Calculated properties

r2SCAN meta-GGA gives intermetallic LaPdZn4 in Pmma a bulk elastic modulus of 77 GPa.

r²SCAN+rVV10 predicts that C49 zirconium disilicide (021) grown on δ-NbN (100) has a separation work of 1.78 J/m2, a shortest interatomic distance across the interface of 1.91 Å and a CPD of 1.82 eV.

r²SCAN+D3(BJ) gives yttrium aluminum fluoride (YAlF6) in Fm-3m a mean atomic volume of 15.6 Å3/atom.

HISS predicts that SnSb2Te4 in R-3m (ε_biax = -2.4% in the (0001) plane) has a theoretical lowest direct band-gap energy E_dir of 0.673 eV.

r²SCAN+U predicts that RbCoF3 in Cmcm has a logarithmic volume derivative of the magnetic moment of 0.04 and a K of 64.6 GPa. When RbCoF3 (cubic perovskite, Pm-3m) is measured, the bulk modulus is 80.13 GPa (295 K, adiabatic, from single-crystal elastic constants, ultrasonic pulse).

r2SCAN meta-GGA gives intermetallic Hf3Ti2In4 in C2/m a magnetic moment per atom of 0.00 μ_B/atom.

r²SCAN+rVV10 with HSE06 band edges gives cubic boron phosphide (110) on an orthorhombic BaSiN2 (010) substrate a valence-band edge of BP above that of BaSiN2 of -0.66 eV and a conduction-band edge of BP above that of BaSiN2 of -2.85 eV.

WC gives Rb2Cd2F4BrCl in I4mm (at 0.5 GPa) a mean atomic volume of 22.9 Å3/atom.

DFT (PBEsol) gives zirconium niobium molybdenum germanide (ZrNb2MoGe4) in R-3m a density of states N(E) averaged over approximately EF ± 0.2 eV of 0.848 states/eV per atom.

r2SCAN meta-GGA predicts that niobium telluride (Nb3Te2) in P2_1/m has a mean atoms-in-molecules (AIM) basin volume for Nb of 17.2 Å^3 and a mean atoms-in-molecules (AIM) basin volume for Te of 30.7 Å^3.

r2SCAN meta-GGA predicts that the 119Sn Mössbauer spectrum of Cs4Au7Sn2 in R-3m has a tin isomer shift referenced to SnO2 or CaSnO3 of 1.84 mm/s, a quadrupole splitting (QS) at the Sn site of -0.59 mm/s, a principal EFG component Vzz at the Sn site of 7.17 ×10²¹ V/m² and a quadrupole asymmetry parameter for tin of 0.00.

HSE06 hybrid DFT predicts that the neutral point defect V_S (site 1 of 2) in a sheet of ZrS2Br2 (30-atom cell, μi = μi(pure element)) has a defect formation enthalpy ΔHf of 0.29 eV.